The (001) surface of MgHg2Cd2Te5 in #119 (outermost layer half a plane of Hg, subsurface Te and Cd, from the bulk band edges) was studied in HSE, where its E_vac − E_VBM equals 5.4 eV.
The (10-10) surface of BaCa2Te3 in #164 (outermost layer Ca (out of CaTe), subsurface Te (out of CaTe) and BaTe, from the bulk band edges) was studied in r2SCAN+rVV10, where its E_vac − E_VBM equals 3.4 eV.
The (100) surface of DyBiSe3 in #62 was studied in r2SCAN+rVV10 (remark: 4f levels left out), where its E_vac − E_VBM equals 5.4 eV.
The (10-14) surface of calcite-type gallium borate in #167 was studied in r²SCAN, where its E_vac − E_VBM equals 7.8 eV.
Within HSE, the (120) surface of orthorhombic calcium metagermanate perovskite (outermost layer O, subsurface O and Ca2Ge2O2, from the bulk band edges) is found to have an E_vac − E_VBM of 8.0 eV.
Within r²SCAN, the (102) surface of Cu4CdZnSn2S8 in #111 (outermost layer half a plane of S, subsurface Cu2CdSnS4, from the bulk band edges) is found to have an E_vac − E_VBM of 5.4 eV.
Within HSE, the (101) surface of YCuS2 in #62 (outermost layer S, subsurface Cu, from the bulk band edges) is found to have an E_vac − E_VBM of 6.1 eV.
The (101) surface of CaCrP2O7 in #2 (outermost layer 2 O, subsurface Cr, from the bulk band edges) was studied in r2SCAN+U, where its E_vac − E_VBM equals 5.4 eV.
Within r²SCAN, the (010) surface of double perovskite In2MnNiO6 (film thickness 10.6 Å) is found to have an E_vac − E_VBM of 6.2 eV.
Within r2SCAN+rVV10, the (10-14) surface of PbSb2Te4 in #166 (outermost layer Te, subsurface Sb, from the bulk band edges) is found to have an E_vac − E_VBM of 4.7 eV.
The (010) surface of germanium diselenide (GeSe2) in #43 (outermost layer Se, subsurface Se and Ge, from the bulk band edges) was studied in r2SCAN+rVV10, where its E_vac − E_VBM equals 6.0 eV.
The (001) surface of Ba3Ti2O7 in #139 was studied in r²SCAN, where its E_vac − E_VBM equals 3.4 eV.
Within r²SCAN, the (10-2) surface of Y2IrO6 in #14 (outermost layer O, subsurface O and Y, from the bulk band edges) is found to have an E_vac − E_VBM of 6.4 eV.
The (10-2) surface of Y2OS2 in #14 (outermost layer S, subsurface Y, from the bulk band edges) was studied in r²SCAN, where its E_vac − E_VBM equals 5.8 eV.
Within r²SCAN, the (1-10) surface of LaBN2 in P-1 (ending in half a plane of N over B, from the bulk band edges) is found to have an E_vac − E_VBM of 4.3 eV.
Within r²SCAN, the (11-20) surface of CuPt-ordered GaAlAs2 is found to have an E_vac − E_VBM of 5.4 eV.
Within HSE, the (101) surface of scheelite-type calcium molybdate (outermost layer CaO, subsurface O, from the bulk band edges) is found to have an E_vac − E_VBM of 7.1 eV.
The (0001) surface of K3Mo2Br9 in #176 (outermost layer K, subsurface 3 Br, from the bulk band edges) was studied in HSE, where its E_vac − E_VBM equals 6.3 eV.
The (100) surface of Ti2VO6 in #58 (film thickness 9.3 Å) was studied in HSE, where its E_vac − E_VBM equals 6.3 eV.
The (001) surface of CoSF in #10 (outermost layer half a plane of F, subsurface half a plane of Co, half a plane of F and S, from the bulk band edges) was studied in r²SCAN, where its E_vac − E_VBM equals 6.0 eV.